Computed values

Nb-Co-Ir-Zn compound NbCoIrZn (F-43m), (111) facet, outermost layer a half layer of Co, subsurface Zn and, on the other side, outermost layer a half layer of Co, subsurface Nb; r2SCAN; averaged surface energy E_surf 2.46 J m⁻²; azimuthally averaged mean surface stress (tensile > 0) 1.8 N/m
LaYNiCu (F-43m); r2SCAN; mean atomic volume 22 Å3/atom
cobalt vanadium oxide CoV3O8 (Iba2); r2SCAN+U; ΔE_hull 0.0 meV atom⁻¹; mass per unit volume 3.81 g/cm3
Zr-Ga-Sn compound ZrGaSn (Cmcm); r2SCAN; shear modulus μ 63.2 GPa; tensile modulus 156 GPa; Poisson's ratio ν 0.23; mass per unit volume 7.50 g/cm3; bulk modulus B 95.6 GPa; universal anisotropy index A^U 0.60
Hf3NbC4 (Cmmm); MACE-MPA-0 (machine-learned potential); minimum optical phonon frequency ω_min at the Γ point (imaginary modes negative) 124.0 1/cm
monoclinic Lu2WO6(100) on top of orthorhombic MoO3(100); r2SCAN+rVV10; W_sep 0.40 J m⁻²; shortest interatomic distance across the interface 2.37 Å; dipole-induced potential shift at the interface -0.01 eV
cubic scandium(III) oxide (Ia-3), Si_{Sc}-Zr_{Sc} associate; r2SCAN; association energy for (Si_{Sc}–Zr_{Sc})^{+2} from Si_{Sc}^{+1} + Zr_{Sc}^{+1} (isolated defects minus complex) -0.19 eV; association energy for (Si_{Sc}–Zr_{Sc})^{+1} from Si_{Sc}^{+1} + Zr_{Sc}^{0} (isolated defects minus complex) 0.28 eV; association energy for (Si_{Sc}–Zr_{Sc})^{0} from Si_{Sc}^{-1} + Zr_{Sc}^{+1} (isolated defects minus complex) 0.42 eV; association energy for (Si_{Sc}–Zr_{Sc})^{-1} from Si_{Sc}^{-1} + Zr_{Sc}^{0} (isolated defects minus complex) 0.29 eV; association energy for (Si_{Sc}–Zr_{Sc})^{-2} from Si_{Sc}^{-1} + Zr_{Sc}^{-1} (isolated defects minus complex) 0.07 eV
MoPt2-type VPt2; r2SCAN; minimum optical phonon frequency ω_min at the Γ point (imaginary modes negative) 108.3 1/cm
Cu3SiO4 (I-42m); HSE06; calculated VBM–CBM gap 0.6 eV
neptunium tin fluoride Np2SnF11 (Ibam); r2SCAN+U; principal EFG component Vzz at the Sn site 5.65 ×10²¹ V/m²; (Vxx − Vyy)/Vzz at the Sn site 0.02
potassium phosphide K2P3 (Fddd); r2SCAN+rVV10; band-gap shift per unit pressure -0.3 meV/GPa; calculated derivative of the band gap with respect to ln V 0.01 eV; calculated logarithmic volume derivative of the minimum direct bandgap -0.01 eV; bulk modulus B 20.6 GPa
niobium tungsten molybdenum selenide NbWMoSe6 (Cm), (010) plane strained biaxially by -3%, remaining dimensions unchanged; HSE06+D3(BJ); DOS within ~0.2 eV of EF 0.331 states/eV per atom
Ge5Si3 (P-43m); GFN1-xTB (tight binding); minimum optical phonon frequency ω_min at the Γ point (imaginary modes negative) 69.84 1/cm
Ba2MgBiSb (Cmc21); r2SCAN+rVV10; ΔE_hull 5 meV atom⁻¹; cohesive energy (E_coh) 3.41 eV per atom; mass per unit volume 5.39 g/cm3; formation enthalpy with spin-orbit coupling -1.081 eV per atom
calcium nitride bromide (Ca2NBr) (R-3m); r2SCAN; mean atomic volume 20 Å3/atom
Lu-Ta-Ru compound LuTa2Ru3 (P4/mmm); PBEsol; minimum optical phonon frequency ω_min at the Γ point (imaginary modes negative) 75.24 1/cm; phonon contribution to the basal-plane electrical resistivity at room temperature 51.39 μΩ·cm; c-axis electron-phonon resistivity at room temperature 72.64 μΩ·cm; electron-phonon interaction constant lambda 0.778; mean free path of electrons at room temperature 3.768 nm